First-principles data

- PbSi2Ge3 (Imm2): DFT (PBEsol) unit cell volume 290.2 Å³, number of formula units Z 2
- orthorhombic lithium copper vanadate: r²SCAN+D3 volume of the conventional unit cell (Z = 4) 278.6 Å³, volume per atom 9.950 Å³
- trigonal Sn12Sr4GeO15 (P3, No. 143): HSE06 hybrid DFT volume of the unit cell (32 atoms) 639.7 Å³
- tetragonal BaP2 (I41/amd, No. 141): DFT (PBEsol) unit cell volume (12 atoms) 287.1 Å³
- Sr4ThRh4Ge4H5F (I-4m2): r2SCAN meta-GGA unit cell volume 676.4 Å³, number of atoms in the cell 38
- polar orthorhombic hafnium oxide (Pca21, No. 29): MACE-MPA-0 (machine-learned potential) conventional cell volume 135.0 Å³, number of atoms in the cell 12, volume per atom 11.25 Å³
- Cd2HgZnS4 (R3m): r2SCAN meta-GGA unit cell volume (hexagonal axes) 576.5 Å³, number of formula units Z 3, volume per atom 24.02 Å³
- cubic perovskite strontium germanate: r²SCAN+D4 conventional cell volume 54.65 Å³, number of formula units Z 1, volume per atom 10.93 Å³
- triclinic GaAlZn2Ag2Te6 (P1, No. 1): DFT (PBEsol) cell volume 350.9 Å³, number of formula units Z 1
- cubic ZrSi5N8 (F-43m, No. 216): r2SCAN meta-GGA unit cell volume (Z = 4) 514.0 Å³
- monoclinic Lu6As2PSb3 (C2/m, No. 12): DFT (PBEsol) volume of the conventional unit cell 576.8 Å³, number of formula units Z 2
- FeTeS (P213): r2SCAN meta-GGA volume of the unit cell 200.9 Å³, number of atoms in the cell 12
- rhombohedral Al2Mg3Se6 (R3, No. 146): HSE06 hybrid DFT conventional cell volume (hexagonal axes, Z = 3) 874.1 Å³
- rhombohedral PH3Cl2 (R-3m, No. 166): r²SCAN+D4 unit cell volume (hexagonal axes, Z = 6) 660.2 Å³
- FeNi4 (Immm): PET-OMat-S (machine-learned potential) unit cell volume (Z = 2) 109.5 Å³, volume per atom 10.95 Å³
- tetragonal CaBa2Se2F2 (P-4m2, No. 115): DFT (PBEsol) volume of the conventional unit cell (7 atoms) 182.2 Å³